Computed values

| formula | symmetry | functional | result |
|---|---|---|---|
| lanthanum cadmium palladium oxide La2CdPdO6 | P21/c | Boltzmann equation in r2SCAN | Wigner coherence term as a fraction of the total lattice thermal conductivity at 300 K (r2SCAN, Boltzmann transport) 13.96 %; ratio of maximum to minimum directional lattice thermal conductivity at 300 K from the Boltzmann transport equation with the r2SCAN functional 1.09; lowest principal lattice thermal conductivity at 300 K from the phonon Boltzmann equation with r2SCAN force constants 2.90 W m⁻¹ K⁻¹; mean fractional phonon linewidth at T = 300 K from r²SCAN Boltzmann transport calculations 3.03 %; r²SCAN-calculated mean κ_ph at 300 K 3 W m⁻¹ K⁻¹ |
| ordered Mg0.5Hg0.5O | R-3m | Boltzmann equation in r2SCAN | Wigner coherence term as a fraction of the total lattice thermal conductivity at 300 K (r2SCAN, Boltzmann transport) 0.98 %; lattice thermal conductivity anisotropy κ_max/κ_min at 300 K (r2SCAN) 1.6; lattice thermal conductivity along the least conductive direction at 300 K (r2SCAN) 18.07 W m⁻¹ K⁻¹; mode-averaged phonon linewidth normalized by frequency at 300 K with the r2SCAN meta-GGA 2.0 %; isotropic average of the lattice thermal conductivity tensor at 300 K (Boltzmann transport, r2SCAN meta-GGA) 21.69 W m⁻¹ K⁻¹ |